Calculated properties

Task: estimate the r2SCAN result for ScAlO3 in R3c.
Answer: volume of the conventional unit cell (hexagonal axes) 292.7 Å³ and number of atoms in the cell 30

Q: What does HSE06 give for Nb10Si7 in P-31m?
A: The volume of the conventional unit cell is 268.4 Å³ and the number of formula units Z is 1.

Task: estimate the r2SCAN result for Na6OBr4 in R-3c, No. 167.
Answer: volume of the conventional unit cell (hexagonal axes, 66 atoms) 1562 Å³ and volume per atom 23.67 Å³

Task: estimate the r2SCAN+rVV10 result for ScAs3Se6 in R3, No. 146.
Answer: volume of the conventional unit cell (hexagonal axes) 879.6 Å³, number of formula units Z 3 and volume per atom 29.32 Å³

Task: estimate the r2SCAN result for Ru4Nb3C6 in R-3m, No. 166.
Answer: volume of the conventional unit cell (hexagonal axes) 447.8 Å³ and number of formula units Z 3

Q: What does r2SCAN give for MnScBiFeO6 in R3, No. 146?
A: The volume of the conventional unit cell (hexagonal axes, Z = 3) is 336.6 Å³.

Q: What does PBE give for CuGe3SSe3 in R3m, No. 160?
A: The volume of the conventional unit cell (hexagonal axes, 24 atoms) is 491.6 Å³.

Q: What does r2SCAN give for TiWSi in I4mm, No. 107?
A: The volume of the conventional unit cell is 89.18 Å³ and the number of formula units Z is 2.

Task: estimate the PBEsol result for K2PdCdHgCl8 in Cm.
Answer: volume of the conventional unit cell 657.6 Å³, number of atoms in the cell 26 and volume per atom 25.29 Å³

Q: What does r2SCAN give for VTiC2 in P-6m2?
A: The volume of the conventional unit cell (Z = 1) is 44.79 Å³ and the volume per atom is 11.20 Å³.

Task: estimate the PBE result for TbPtSi in P63/mmc, No. 194.
Answer: volume of the conventional unit cell 121.7 Å³ and number of atoms in the cell 6

Task: estimate the HSE06+D3 result for TaO2Br in Cmcm.
Answer: volume of the conventional unit cell 266.9 Å³ and number of formula units Z 4